tetragonal As2 Co4 Lu1 in P4_2/mnm, no. 136, double counting: fixed, kelvin: 600
functional: PBEsol+DMFT at 600 K with a fixed double counting, paramagnetic
charge gap of the paramagnetic DMFT solution: 0.0 eV
DMFT quasiparticle mass enhancement m*/m_b: 1.7
Sommerfeld coefficient γ per formula unit from DMFT: 43.1 mJ/(mol K²)
maximum persistent local moment μ_loc (one Cartesian component, paramagnetic DMFT): 0.4 Bohr magnetons
max. local √⟨m_z²⟩ (DMFT): 1.49 Bohr magnetons